[r2SCAN+rVV10] CuPtSr2 (space group R3m, No. 160): ΔE_hull = 36 meV atom⁻¹, E_coh = 4.01 eV per atom, D(EF) = 0.72 per eV per atom, bare linear specific-heat coefficient γb = 6.80 mJ/(mol K²), ρ_calc = 5.73 g/cc, E_form (SOC) = -0.450 eV per atom
[r2SCAN+rVV10] CsAuPSeS2 (space group C2/m): Cv (T = 50 K) = 61.8 J/(mol K), Cv (T = 100 K) = 91.2 J/(mol K), Cv (T = 200 K) = 121.2 J/(mol K), Cv (T = 298 K) = 133.8 J/(mol K), Cv (T = 600 K) = 145.2 J/(mol K), Cv (T = 1000 K) = 148.2 J/(mol K)
[r2SCAN+rVV10] NiAs-type lanthanum monoiodide (LaI): phonon contribution to the entropy (T = 50 K) = 14.6 J/(mol K), phonon contribution to the entropy (T = 100 K) = 39.4 J/(mol K), phonon contribution to the entropy (T = 200 K) = 71.0 J/(mol K), phonon contribution to the entropy (T = 298 K) = 90.4 J/(mol K), phonon contribution to the entropy (T = 600 K) = 125.0 J/(mol K), phonon contribution to the entropy (T = 1000 K) = 150.4 J/(mol K)
[r2SCAN] Ir2TiGa (space group I4/mmm): ΔE_hull = 0.0 meV atom⁻¹, E_coh = 6.32 eV per atom, D(EF) = 0.24 per eV per atom, bare linear specific-heat coefficient γb = 2.20 mJ/(mol K²), ρ_calc = 14.57 g/cc, E_form (SOC) = -0.851 eV per atom
[r2SCAN+rVV10] amorphous B40N29C26H5 at 2.965 g/cm³ (remark: a learned potential made the glass; the glass is under strong stress): phonon entropy Sph (T = 300 K) = 0.607 k_B per atom, zero-point vibrational energy = 160 meV atom⁻¹
[a learned potential, harmonic, at constant volume, on a structure that the potential relaxed and DFT didn't] Ag (elemental silver) (space group Cmcm, No. 63): harmonic heat capacity at 298 K by a learned potential = 24.3 J/(mol K); vs measured: Ag (Fm-3m): heat capacity 25.5 J/(mol K) (293 K)
[PBEsol+DMFT] AuPd2Ta (space group I4/mmm, No. 139), using the TaPd2Cu cell parameters: Sommerfeld coefficient = 5.560 mJ/(mol K²)
[r2SCAN] Bi2Hf6Ni (space group P-62m, No. 189): ΔE_hull = 0.0 meV atom⁻¹, E_coh = 5.57 eV per atom, D(EF) = 0.56 per eV per atom, bare linear specific-heat coefficient γb = 11.88 mJ/(mol K²), ρ_calc = 13.39 g/cc, E_form (SOC) = -0.290 eV per atom
[PBEsol+DMFT] B2 cobalt aluminide (CoAl) (space group Pm-3m, No. 221): Sommerfeld coefficient = 2.098 mJ/(mol K²)
[r2SCAN+U] CoIrO8Sc2 (space group Cmmm, No. 65): ΔE_hull = 95 meV atom⁻¹, D(EF) = 0.26 per eV per atom, bare linear specific-heat coefficient γb = 7.4 mJ/(mol K²), ρ_calc = 5.74 g/cc, E_form (SOC) = -2.086 eV per atom
[r2SCAN] Y3Ag2Au (space group P-3m1): ΔE_hull = 4 meV atom⁻¹, E_coh = 4.12 eV per atom, D(EF) = 0.59 per eV per atom, bare linear specific-heat coefficient γb = 8.34 mJ/(mol K²), ρ_calc = 8.01 g/cc, E_form (SOC) = -0.545 eV per atom
[PBEsol+DMFT] SiTiW (space group Pnma, No. 62): Sommerfeld coefficient = 4.005 mJ/(mol K²)
[PBEsol+DMFT] Fe3Pt3V2 (space group C222, No. 21): Sommerfeld coefficient = 75.096 mJ/(mol K²)
[PBEsol] ISbSr2 (space group R-3m, No. 166): lowest optical-branch frequency at the BZ center (negative for an imaginary mode) = 53.14 cm⁻¹, αV/3 (300 K) = 23.29 ppm/K, Grüneisen coefficient at a temperature of 300 K = 1.580, Cp at room temperature = 101.32 J/(mol K), absolute entropy at 298.15 K = 196.04 J/(mol K)
[PBEsol+DMFT] Al2Co2Ni3 (100) surface (space group C2/m, No. 12), 11.2-Å-thick slab: Sommerfeld coefficient = 65.086 mJ/(mol K²)
[PBEsol+DMFT] D022 vanadium trialuminide (VAl3) (space group I4/mmm, No. 139), +6.75% [100]/[001] shear strain: Sommerfeld coefficient = 2.908 mJ/(mol K²)